Simulation summary

Task: estimate the r²SCAN result for Sr3AsBr3 (Pm-3m, cubic).
Answer: unit-cell volume (Z = 1) 244.5 Å³

Q: What does r²SCAN give for Sc2Ni3Ge (R-3m, rhombohedral)?
A: The unit-cell volume (hexagonal axes) is 253.1 Å³ and the number of formula units Z is 3.

Q: What does HSE give for Mg6AgGa2 (P-62m, hexagonal)?
A: The unit-cell volume is 180.2 Å³, the number of formula units Z is 1 and the volume per atom is 20.02 Å³.

Q: What does HSE give for ScCuTe2 (P-421m, tetragonal)?
A: The unit-cell volume is 201.7 Å³ and the number of formula units Z is 2.

Task: estimate the GGA-PBE result for PdNi3Ge4 (Pm, monoclinic).
Answer: unit-cell volume 115.9 Å³, number of atoms in the cell 8 and volume per atom 14.48 Å³

Q: What does r2SCAN+U give for double perovskite La2NiIrO6?
A: The unit-cell volume is 248.8 Å³ and the number of atoms in the cell is 20.

Task: estimate the PET-OMAD-S (machine-learned potential) result for ZrTiAu (Imma, orthorhombic).
Answer: unit-cell volume 219.5 Å³, number of formula units Z 4 and volume per atom 18.29 Å³

Task: estimate the GGA-PBEsol result for ZnGaSnBi3 (Imm2, orthorhombic).
Answer: unit-cell volume (12 atoms) 401.2 Å³

Q: What does GGA-PBEsol give for Ba10AsP5 (Amm2, orthorhombic)?
A: The unit-cell volume is 1111 Å³, the number of formula units Z is 2 and the volume per atom is 34.71 Å³.

Task: estimate the r2SCANh result for MnV2O5 (Cmcm, orthorhombic).
Answer: unit-cell volume (Z = 4) 416.6 Å³ and volume per atom 13.02 Å³

Q: What does r²SCAN give for Sn3Si5 (Pm, monoclinic)?
A: The unit-cell volume is 201.1 Å³ and the number of formula units Z is 1.

Task: estimate the GGA-PBEsol result for ordered CaPtSi0.5Ge2.5 (Amm2, orthorhombic).
Answer: unit-cell volume (20 atoms) 383.5 Å³

Q: What does MACE-MPA-0+D3(BJ) (machine-learned potential) give for ordered LiTa0.5Nb0.5O3 (R3, rhombohedral)?
A: The unit-cell volume (hexagonal axes, 30 atoms) is 319.6 Å³.

Q: What does r²SCAN give for CrRuIr2 (Pmm2, orthorhombic)?
A: The unit-cell volume (Z = 1) is 54.44 Å³.

Task: estimate the r²SCAN result for BaZrN2 (P4/nmm).
Answer: unit-cell volume 146.2 Å³ and number of formula units Z 2

Task: estimate the r2SCAN+rVV10 result for Ti3PtP2 (Cmcm, orthorhombic).
Answer: unit-cell volume (Z = 24) 2245 Å³ and volume per atom 15.59 Å³

Task: estimate the rigid-ion Morse (force field) result for rock-salt CaO (Fm-3m).
Answer: unit-cell volume (Z = 4) 108.9 Å³

Task: estimate the GFN1-xTB (tight binding) result for anatase titanium(IV) oxide.
Answer: unit-cell volume (12 atoms) 122.1 Å³

Q: What does r²SCAN give for Li2ZrO3 (C2/m)?
A: The unit-cell volume (Z = 4) is 247.2 Å³.

Q: What does r2SCAN+rVV10 give for Ta2O4IBr (Amm2, orthorhombic)?
A: The unit-cell volume is 289.0 Å³, the number of formula units Z is 2 and the volume per atom is 18.06 Å³.

Task: estimate the r²SCAN result for ScAl3N4 (Amm2).
Answer: unit-cell volume 182.2 Å³ and number of formula units Z 2

Task: estimate the DFT-LDA result for RuCo2PtAl4 (Cmmm, orthorhombic).
Answer: unit-cell volume 194.9 Å³ and number of atoms in the cell 16

Task: estimate the GGA-PBE result for caesium hafnium chloride (Fm-3m, cubic).
Answer: unit-cell volume (36 atoms) 1234 Å³

Task: estimate the GGA-PBEsol result for HfIr3 (Pm-3m).
Answer: unit-cell volume (Z = 1) 60.28 Å³

Q: What does r²SCAN give for Ta3Au2C2 (R-3m, rhombohedral)?
A: The unit-cell volume (hexagonal axes, Z = 3) is 297.2 Å³.

Q: What does r²SCAN give for YZr4Bi (Cmcm)?
A: The unit-cell volume (Z = 4) is 604.8 Å³.

Task: estimate the r²SCAN result for CaAuSb (P63mc, hexagonal).
Answer: unit-cell volume 150.9 Å³ and number of atoms in the cell 6

Q: What does GGA-PBEsol give for CrIr7 (Fm-3m, cubic)?
A: The unit-cell volume is 442.3 Å³ and the number of formula units Z is 4.

Q: What does r2SCAN+rVV10 give for Mg2CoN2 (Cmme, orthorhombic)?
A: The unit-cell volume (20 atoms) is 223.8 Å³.

Q: What does MACE-MPA-0 (machine-learned potential) give for Ta2Ag (Fmmm, orthorhombic)?
A: The unit-cell volume (12 atoms) is 217.6 Å³.

Task: estimate the HSE result for ordered Cs2NaSb0.5P0.5 (P-6m2, hexagonal).
Answer: unit-cell volume (8 atoms) 342.6 Å³

Task: estimate the HSE result for Si6C3Sn2Ge (Fmm2, orthorhombic).
Answer: unit-cell volume (48 atoms) 850.7 Å³